DFT results

Sc4HfTiIr6 (#12) was studied in SG4, where its unit-cell volume equals 387.5 Å³, its number of formula units Z equals 2 and its volume per atom equals 16.15 Å³.
In3GaAlP5 (#44) was studied in SevenNet-0 (machine-learned potential), where its cell volume V (20 atoms) equals 480.4 Å³ and its volume per atom equals 24.02 Å³.
Ru2Ir4CoCu (#21) was studied in MACE-MPA-0 (machine-learned potential), where its volume of the conventional unit cell equals 217.8 Å³, its number of atoms in the cell equals 16 and its volume per atom equals 13.61 Å³.
CsCl (#194) was studied in GGA-PBEsol, where its unit-cell volume equals 163.5 Å³ and its number of formula units Z equals 2.
HfPtSe4 (C2/m) was studied in rev-vdW-DF2, where its volume of the unit cell equals 282.3 Å³ and its number of formula units Z equals 2.
Within GGA-PBEsol, C3Si5 (#121) is found to have a cell volume (16 atoms) of 197.9 Å³.
Within PET-OMAD-S (machine-learned potential), Si is found to have a unit cell volume of 160.4 Å³ and a number of atoms in the cell of 8.
CrNbN (#129) was studied in LDA, where its unit cell volume equals 64.08 Å³ and its number of atoms in the cell equals 6.
PtTe (#166) was studied in LDA, where its unit cell volume (hexagonal axes, Z = 6) equals 267.1 Å³.
Within MACE-MPA-0 (machine-learned potential), Li2NiIn (#216) is found to have a cell volume V (16 atoms) of 241.3 Å³.
Sr2LuBiO6 (#12) was studied in HSE, where its unit-cell volume equals 291.7 Å³ and its number of atoms in the cell equals 20.
cubic RbNbO3 was studied in GGA-PBEsol, where its cell volume V (5 atoms) equals 65.25 Å³.